First-principles data

At the DFT (PBEsol) level, a neutral missing Sb atom (2-fold site) in Sb2SeTe2 (space group No. 62) (relative to the pure elements, supercell of 40 atoms) (remark: doubtful) shows an E_f of 1.56 eV.